Computed values

* In₂Sn₃S₇ (P2₁/m, monoclinic): r2SCAN entropy of lattice vibrations at 50 K 64 J/(mol K), entropy of lattice vibrations at 100 K 160 J/(mol K), entropy of lattice vibrations at 200 K 317 J/(mol K), entropy of lattice vibrations at 298 K 425 J/(mol K), entropy of lattice vibrations at 600 K 626 J/(mol K), entropy of lattice vibrations at 1000 K 778 J/(mol K)
* KBa₄Sb₃O (I4/mcm, tetragonal): r²SCAN+rVV10 entropy of lattice vibrations at 50 K 77.4 J/(mol K), entropy of lattice vibrations at 100 K 183.6 J/(mol K), entropy of lattice vibrations at 200 K 320.4 J/(mol K), entropy of lattice vibrations at 298 K 405.9 J/(mol K), entropy of lattice vibrations at 600 K 559.8 J/(mol K), entropy of lattice vibrations at 1000 K 674.1 J/(mol K)
* Pr₂Te₄O₁₁ (C2/c, monoclinic): r2SCAN entropy of lattice vibrations at 50 K 41 J/(mol K), entropy of lattice vibrations at 100 K 126 J/(mol K), entropy of lattice vibrations at 200 K 286 J/(mol K), entropy of lattice vibrations at 298 K 410 J/(mol K), entropy of lattice vibrations at 600 K 668 J/(mol K), entropy of lattice vibrations at 1000 K 876 J/(mol K)
* Sr₂Ni(SeO₃)₃ (P1̄, triclinic): r²SCAN+U entropy of lattice vibrations at 50 K 34 J/(mol K), entropy of lattice vibrations at 100 K 112 J/(mol K), entropy of lattice vibrations at 200 K 250 J/(mol K), entropy of lattice vibrations at 298 K 357 J/(mol K), entropy of lattice vibrations at 600 K 584 J/(mol K), entropy of lattice vibrations at 1000 K 765 J/(mol K)
* Tb3CuSnS7 (P63): r2SCAN entropy of lattice vibrations at 50 K 50 J/(mol K), entropy of lattice vibrations at 100 K 138 J/(mol K), entropy of lattice vibrations at 200 K 286 J/(mol K), entropy of lattice vibrations at 298 K 391 J/(mol K), entropy of lattice vibrations at 600 K 590 J/(mol K), entropy of lattice vibrations at 1000 K 742 J/(mol K)
* platinum ditelluride (PtTe₂) (P3̄m1, trigonal): r²SCAN+rVV10 entropy of lattice vibrations at 50 K 17.1 J/(mol K), entropy of lattice vibrations at 100 K 48.3 J/(mol K), entropy of lattice vibrations at 200 K 93.0 J/(mol K), entropy of lattice vibrations at 298 K 121.5 J/(mol K), entropy of lattice vibrations at 600 K 172.8 J/(mol K), entropy of lattice vibrations at 1000 K 210.9 J/(mol K) [lab value: standard entropy = 120.9 J/(mol K) (single crystal, 298 K)]
* MnAlO₃ (P1̄, triclinic): r²SCAN+U entropy of lattice vibrations at 50 K 1.5 J/(mol K), entropy of lattice vibrations at 100 K 9.0 J/(mol K), entropy of lattice vibrations at 200 K 37.5 J/(mol K), entropy of lattice vibrations at 298 K 67.0 J/(mol K), entropy of lattice vibrations at 600 K 138.5 J/(mol K), entropy of lattice vibrations at 1000 K 198.0 J/(mol K)
* pyrochlore Dy₂Tc₂O₇: r2SCAN entropy of lattice vibrations at 50 K 16 J/(mol K), entropy of lattice vibrations at 100 K 58 J/(mol K), entropy of lattice vibrations at 200 K 147 J/(mol K), entropy of lattice vibrations at 298 K 224 J/(mol K), entropy of lattice vibrations at 600 K 390 J/(mol K), entropy of lattice vibrations at 1000 K 524 J/(mol K)
* Ru2Sb3P (Pm): r2SCAN entropy of lattice vibrations at 50 K 13.2 J/(mol K), entropy of lattice vibrations at 100 K 54.0 J/(mol K), entropy of lattice vibrations at 200 K 129.0 J/(mol K), entropy of lattice vibrations at 298 K 182.4 J/(mol K), entropy of lattice vibrations at 600 K 282.6 J/(mol K), entropy of lattice vibrations at 1000 K 358.2 J/(mol K)
* Sr₅Bi₂Te₂S₆ (P3̄m1, trigonal): r²SCAN+rVV10 entropy of lattice vibrations at 50 K 78 J/(mol K), entropy of lattice vibrations at 100 K 218 J/(mol K), entropy of lattice vibrations at 200 K 429 J/(mol K), entropy of lattice vibrations at 298 K 568 J/(mol K), entropy of lattice vibrations at 600 K 825 J/(mol K), entropy of lattice vibrations at 1000 K 1014 J/(mol K)
* Ga4GeSb2Te (I-42m): r²SCAN+rVV10 entropy of lattice vibrations at 50 K 44.0 J/(mol K), entropy of lattice vibrations at 100 K 116.0 J/(mol K), entropy of lattice vibrations at 200 K 226.4 J/(mol K), entropy of lattice vibrations at 298 K 300.0 J/(mol K), entropy of lattice vibrations at 600 K 435.2 J/(mol K), entropy of lattice vibrations at 1000 K 536.8 J/(mol K)
* Bi₃InO₆ (R3̄, rhombohedral): r2SCAN entropy of lattice vibrations at 50 K 40 J/(mol K), entropy of lattice vibrations at 100 K 102 J/(mol K), entropy of lattice vibrations at 200 K 208 J/(mol K), entropy of lattice vibrations at 298 K 288 J/(mol K), entropy of lattice vibrations at 600 K 448 J/(mol K), entropy of lattice vibrations at 1000 K 572 J/(mol K)
* PdGeSe3 (C2/m): r²SCAN+rVV10 entropy of lattice vibrations at 50 K 26.5 J/(mol K), entropy of lattice vibrations at 100 K 68.0 J/(mol K), entropy of lattice vibrations at 200 K 134.5 J/(mol K), entropy of lattice vibrations at 298 K 180.0 J/(mol K), entropy of lattice vibrations at 600 K 264.0 J/(mol K), entropy of lattice vibrations at 1000 K 327.0 J/(mol K)
* CaV4O9 (P4/n): r²SCAN+U entropy of lattice vibrations at 50 K 11 J/(mol K), entropy of lattice vibrations at 100 K 52 J/(mol K), entropy of lattice vibrations at 200 K 153 J/(mol K), entropy of lattice vibrations at 298 K 244 J/(mol K), entropy of lattice vibrations at 600 K 445 J/(mol K), entropy of lattice vibrations at 1000 K 612 J/(mol K)
* Mg₂SnGeP₄ (I4̄, tetragonal): r2SCAN entropy of lattice vibrations at 50 K 19.2 J/(mol K), entropy of lattice vibrations at 100 K 61.6 J/(mol K), entropy of lattice vibrations at 200 K 145.6 J/(mol K), entropy of lattice vibrations at 298 K 211.2 J/(mol K), entropy of lattice vibrations at 600 K 341.6 J/(mol K), entropy of lattice vibrations at 1000 K 440.8 J/(mol K)
* BaRuOF4 (Pbcm): r2SCAN entropy of lattice vibrations at 50 K 18.9 J/(mol K), entropy of lattice vibrations at 100 K 56.7 J/(mol K), entropy of lattice vibrations at 200 K 126.7 J/(mol K), entropy of lattice vibrations at 298 K 181.3 J/(mol K), entropy of lattice vibrations at 600 K 291.2 J/(mol K), entropy of lattice vibrations at 1000 K 378.0 J/(mol K)
* Cs2K2RuO4 (C2/m): r2SCAN entropy of lattice vibrations at 50 K 45.0 J/(mol K), entropy of lattice vibrations at 100 K 117.0 J/(mol K), entropy of lattice vibrations at 200 K 224.1 J/(mol K), entropy of lattice vibrations at 298 K 298.8 J/(mol K), entropy of lattice vibrations at 600 K 443.7 J/(mol K), entropy of lattice vibrations at 1000 K 556.2 J/(mol K)
* CuZnCr₄S₈ (F4̄3m, cubic): r2SCAN entropy of lattice vibrations at 50 K 20 J/(mol K), entropy of lattice vibrations at 100 K 87 J/(mol K), entropy of lattice vibrations at 200 K 235 J/(mol K), entropy of lattice vibrations at 298 K 353 J/(mol K), entropy of lattice vibrations at 600 K 581 J/(mol K), entropy of lattice vibrations at 1000 K 756 J/(mol K)
* copper selenate (CuSeO₄) (C2/c, monoclinic): r2SCAN entropy of lattice vibrations at 50 K 12.6 J/(mol K), entropy of lattice vibrations at 100 K 36.6 J/(mol K), entropy of lattice vibrations at 200 K 83.4 J/(mol K), entropy of lattice vibrations at 298 K 122.4 J/(mol K), entropy of lattice vibrations at 600 K 208.8 J/(mol K), entropy of lattice vibrations at 1000 K 280.2 J/(mol K)
* matlockite-type strontium fluorobromide (SrBrF) (P4/nmm, tetragonal): r2SCAN entropy of lattice vibrations at 50 K 13.2 J/(mol K), entropy of lattice vibrations at 100 K 39.6 J/(mol K), entropy of lattice vibrations at 200 K 80.4 J/(mol K), entropy of lattice vibrations at 298 K 107.7 J/(mol K), entropy of lattice vibrations at 600 K 158.4 J/(mol K), entropy of lattice vibrations at 1000 K 196.2 J/(mol K)
* K₂Mn₃Cl₈ (C2/m, monoclinic): r²SCAN+U+rVV10 entropy of lattice vibrations at 50 K 61 J/(mol K), entropy of lattice vibrations at 100 K 176 J/(mol K), entropy of lattice vibrations at 200 K 356 J/(mol K), entropy of lattice vibrations at 298 K 476 J/(mol K), entropy of lattice vibrations at 600 K 697 J/(mol K), entropy of lattice vibrations at 1000 K 862 J/(mol K)
* Mg₂Ga₂Te₅ (P3̄m1, trigonal): r²SCAN+rVV10 entropy of lattice vibrations at 50 K 63.9 J/(mol K), entropy of lattice vibrations at 100 K 153.9 J/(mol K), entropy of lattice vibrations at 200 K 283.5 J/(mol K), entropy of lattice vibrations at 298 K 367.2 J/(mol K), entropy of lattice vibrations at 600 K 521.1 J/(mol K), entropy of lattice vibrations at 1000 K 634.5 J/(mol K)
* LaTaO4 (C2/c): r2SCAN entropy of lattice vibrations at 50 K 10.2 J/(mol K), entropy of lattice vibrations at 100 K 35.4 J/(mol K), entropy of lattice vibrations at 200 K 87.0 J/(mol K), entropy of lattice vibrations at 298 K 129.0 J/(mol K), entropy of lattice vibrations at 600 K 219.6 J/(mol K), entropy of lattice vibrations at 1000 K 292.8 J/(mol K)
* Sc₂CrIr₅B₂ (P4/mbm, tetragonal): r2SCAN entropy of lattice vibrations at 50 K 23 J/(mol K), entropy of lattice vibrations at 100 K 84 J/(mol K), entropy of lattice vibrations at 200 K 196 J/(mol K), entropy of lattice vibrations at 298 K 278 J/(mol K), entropy of lattice vibrations at 600 K 439 J/(mol K), entropy of lattice vibrations at 1000 K 563 J/(mol K)